According to r2SCAN+U, rhombohedral cobalt(II) oxide (R-3m) (at T = 600 K) has a frequency ω at which the normalized cumulative κL of 100 nm grains reaches 50% of 152 1/cm and a frequency ω at which the normalized cumulative κL of 100 nm grains reaches 90% of 321 1/cm.

According to r2SCAN, monoclinic LiNa3O6TeZn (C2) has an electric field gradient (EFG) Vzz at lithium nuclei of 0.06 ×10²¹ V/m², an EFG asymmetry (Li) of 0.01, a magnitude of the Li quadrupole coupling constant of 0.058 MHz, a position of the highest-frequency peak in the lithium NQR spectrum of 0.029 MHz, an electric field gradient (EFG) Vzz at zinc nuclei of 2.78 ×10²¹ V/m² and an EFG asymmetry (Zn) of 0.11.